DFT results

- La3Al3Si (space group Imm2), (010) face, d_slab = 6.6 Å: DFT (PBEsol) surface energy γ 1.20 J m⁻²
- ordered Hf0.5Ti1.5CN (space group P4mm), (110) face, d_slab = 8.7 Å: HSE06 hybrid DFT (remark: doubtful: it includes the strain energy of another functional's geometry) surface energy γ 1.33 J m⁻²
- CaNi4Sn2 (space group I4/mcm), (310) face, outermost layer 2 Ni, subsurface Sn: r2SCAN meta-GGA surface energy γ 1.19 J m⁻²
- Sc2Al (space group P63/mmc), (11-20) surface: r2SCAN meta-GGA surface energy γ 1.28 J m⁻²
- Ca3MgIn (space group Cmcm), (110) face, outermost layer Ca, subsurface In, Ca and Mg: r2SCAN meta-GGA surface energy γ 0.68 J m⁻²
- Cu2GeTe2S (space group Imm2), (100) face: r2SCAN meta-GGA surface energy γ 0.34 J m⁻²
- SrMg2InSn (space group I4mm), (100) face, d_slab = 4.7 Å: PET-MAD-S 1.6 (machine-learned potential) surface energy γ 0.78 J m⁻²
- ordered MgSe0.5S0.5 (space group R-3m), (10-14) face: r2SCAN+rVV10 surface energy γ 0.56 J m⁻²
- Y2Ni2Ga7Ge (space group I4mm), (116) face, spin-paired calculation: r2SCAN meta-GGA surface energy γ 1.14 J m⁻²
- SrCoGa4 (space group Pmma), (101) face, outermost layer half a plane of Ga, subsurface Sr: r2SCAN meta-GGA surface energy γ 1.13 J m⁻²
- Fe5Co4Ge (space group Cmmm), (151) face: r2SCAN meta-GGA surface energy γ 2.40 J m⁻²
- Ba5Sr2 (space group R-3m), (11-20) face, d_slab = 10.2 Å: SevenNet-0 (machine-learned potential) surface energy γ 0.06 J m⁻²